DFT results

crystal	space group	method	result
RbLiTeBr6	P312	WC	cell volume V (Z = 1) 326.7 Å³; volume per atom 36.30 Å³
β-divanadium hydride	C2/m	r2SCAN	unit-cell volume (Z = 2) 56.94 Å³; volume per atom 9.490 Å³